First-principles data

orthorhombic MgO$_3$Se [Pnma, #62] by r²SCAN => cell volume (Z = 4) 226.1 Å³
monoclinic Ag$_{24}$P$_7$RuTe$_{32}$ [Cm, #8] by r2SCAN+rVV10 => unit cell volume (Z = 2) 3726 Å³